DFT results

r2SCAN+U predicts that Rb$_{2}$KPuBr$_{6}$ in No. 14 has a hull distance of 11 meV/atom and a density of 3.96 g/cm3.
r2SCAN gives B2CHoNi2 in I4/mmm a bulk modulus K of 199 GPa. As measured, it has a bulk modulus of 199 GPa (298 K, compression under pressure).
HSE06 predicts that In$_{4}$NAs$_{2}$Sb in No. 160 has a DOS within ~0.2 eV of E$_{F}$ of 0.093 states/eV per atom.
r2SCAN+rVV10 shifted to the HSE06 gap gives Na$_{3}$AsSe$_{3}$ in No. 198 a long-wavelength index of refraction of 2.33, an electronic part of the relative permittivity (ε$_{el}$) of 5.44, a real part of the complex refractive index at 589 nm of 2.55, a ν$_{d}$ of 6.2, an absorption threshold for vertical transitions at α = 1 μm⁻¹ of 2.89 eV and a theoretical E$_{onset}$ − E$_{g}$ of 0.05 eV.
r2SCAN gives RbErP2O7 in P21/c an elastic stiffness C11 of 49.8 GPa, an elastic stiffness C12 of 22.7 GPa, an elastic stiffness C13 of 18.1 GPa, an elastic stiffness C22 of 88.9 GPa, an elastic stiffness C23 of 16.9 GPa and an elastic stiffness C33 of 101 GPa.
r2SCAN shifted to the HSE06 gap predicts that LiPb2IO6 in C2/m has an absorption threshold for vertical transitions at α = 1 μm⁻¹ of 4.35 eV, a theoretical E$_{onset}$ − E$_{g}$ of 0.24 eV, an absorption threshold for vertical transitions at α = 10 μm⁻¹ of 4.72 eV, a direct contribution to the absorption coefficient at 589 nm of 0.00 per μm and a maximum theoretical PV efficiency for a 0.5-micrometer-thick absorber (direct absorption only) of 0.0 %.
HSE06 predicts that PuOsH$_{5}$ in No. 63 has a theoretical minimum direct energy gap of 2.31 eV.
HSE06 gives NaInSnP$_{2}$ in No. 160 a theoretical minimum direct energy gap of 0.96 eV.
r2SCAN+rVV10 predicts that glassy B$_{0.45}$Si$_{0.32}$P$_{0.23}$O$_{x}$ (remark: a learned potential made the glass; the cells have voids) has a density of 2.19 g/cm3.
Boltzmann equation in the hybrid HSE06 predicts that La2Sn2O7 in Fd-3m has a relative weight of the Wigner coherence term in κ$_{lat}$ at 300 K (BTE with the HSE06 hybrid functional) of 6.86 %, a highest-to-lowest directional ratio of lattice thermal conductivity κ$_{l}$ at 300 K obtained by solving the BTE with HSE06 of 1.00, a LTC in the most thermally resistive direction at 300 K from the phonon Boltzmann equation at the HSE06 level of 6.54 W/(m·K), an average phonon broadening relative to mode frequency at 300 K from the BTE with the HSE06 hybrid functional of 2.34 %, an average κ$_{L}$ at 300 K (HSE06, BTE) of 6.54 W/(m·K) and a κ$_{l}$,avg (HSE06, T = 300 K, grain size 20 nm) of 2.18 W/(m·K).
r2SCAN+rVV10 gives InSb$_{3}$ in No. 63 a 400–700 nm absorption cross section per volume of a sphere in water in the small-particle limit of 8.3 μm²/μm³ and a 700–1350 nm absorption cross section per volume of a sphere in water in the small-particle limit of 2.3 μm²/μm³.
HSE06+SOC predicts that conduction electrons in LaAl$_{3}$(BO$_{3}$)$_{4}$ in No. 155 has a 600 K Seebeck coefficient when doped to 1e+18 carriers per cubic centimeter of -711 uV/K, a 600 K Seebeck coefficient when doped to 1e+19 carriers per cubic centimeter of -513 uV/K, a 600 K Seebeck coefficient when doped to 1e+20 carriers per cubic centimeter of -316 uV/K and a 600 K Seebeck coefficient when doped to 1e+21 carriers per cubic centimeter of -131 uV/K.
optB86b-vdW predicts that Hf$_{2}$ZnN in No. 166 (-2.4% biaxial strain in the (0001) plane) has an average volume per atom of 14.9 Å3/atom.
r2SCAN gives MgHfGa in No. 194 a Drude plasma frequency of 3.73 eV, a v$_{F}$,rms of 5.76 ×10⁵ m/s, a ρ·λ of 21.7 ×10⁻¹⁶ Ω m², a minimum unscreened plasma frequency of 2.47 eV, a highest plasma frequency ω$_{p}$ in any direction of 5.44 eV and a resistivity scaling figure of merit ρλ for the best axis of 11.1 ×10⁻¹⁶ Ω m².
r2SCAN gives Y8C3OSe4 in R-3m an Im ε$_{inter}$ at ħω = 3 eV of 4.4 and an Im ε$_{inter}$ at ħω = 5 eV of 6.9.
r2SCAN with HSE06's shift predicts that glassy tin zinc indium oxide (Zn/(Sn+Zn+In) = 0.37, In/(Sn+Zn+In) = 0.25) (remark: a learned potential made the glass) has a RI at 633 nm of 2.085.
r2SCAN+U+rVV10 gives KLi$_{2}$TiCl$_{6}$ in No. 2 a formation energy of -2.04 eV atom⁻¹.
r2SCAN+rVV10 and r2SCAN gives SrCa$_{2}$Se$_{3}$ in No. 164 a dimensionless Fröhlich coupling strength for electrons of 1.48, an electron polaron binding energy of 46 meV, an electron polaron mass of 0.53 m₀, a Fröhlich polaron coupling constant for holes of 1.78, a hole polaron binding energy of 55 meV and a polaron effective mass m$_{p}$* (holes) of 0.95 m₀.
r2SCAN predicts that RbBH4 in P42/nmc has an average volume per atom of 13.8 Å3/atom.
DD-RSH-CAM gives La on the Ba site (LaBa) in NaBa$_{4}$Sb$_{3}$O$_{12}$ in No. 229 (remark: further charges may be stable) an ε(0/+) − E$_{v}$ of 5.06 eV and an E$_{c}$ − ε(0/+) of 0.00 eV.
r2SCAN gives a (011) slab of CuInSnS$_{4}$ in No. 74 (remark: may be polar) a surface energy per unit area of 0.57 J/m2.
r2SCAN gives gadolinium hafnate (Gd$_{2}$Hf$_{2}$O$_{7}$) in No. 227 a nearest-neighbour Hf–O distance of 2.07 Å and a nearest-neighbour Gd–O distance of 2.28 Å.
r2SCAN predicts that Ba7Pd(BO3)6 in R-3 (at 300 K) has a phonon frequency at which cumulative κ$_{lat}$ reaches 50% of the total of 39 cm^-1 and a phonon frequency at which cumulative κ$_{lat}$ reaches 90% of the total of 103 cm^-1.
r2SCAN+rVV10 gives Ba$_{2}$Cu$_{2}$ZrSe$_{5}$ in No. 12 a shear modulus G of 29.4 GPa, a tensile modulus of 74.5 GPa, a Poisson's coefficient ν of 0.27, a density of 5.98 g/cm3, a bulk modulus of elasticity of 53.4 GPa and a universal anisotropy factor A$_{U}$ of 0.51.